Calculated properties

Hf1 O3 in No. 63
functional: r²SCAN+D3(BJ)
distance from O to its farthest first-shell neighbor: 2.179 Å